When caesium metaarsenite (CsAsO2) [No. 46] is calculated with r2SCAN+rVV10, the unit cell volume (16 atoms) is 381.0 Å³ and the volume per atom is 23.81 Å³.
We ran r²SCAN on Zr6AlGe [No. 210] and found that its cell volume (Z = 8) is 1337 Å³.